CaBiO(CO3)F (Pcca), electrons / r2SCAN + SOC / peak thermoelectric power factor per relaxation time at room temperature 4.1 ×10¹⁰ W/(m K² s) / peak thermoelectric power factor per relaxation time at 600 K 11 ×10¹⁰ W/(m K² s) / peak thermoelectric power factor per relaxation time at 900 K 18 ×10¹⁰ W/(m K² s)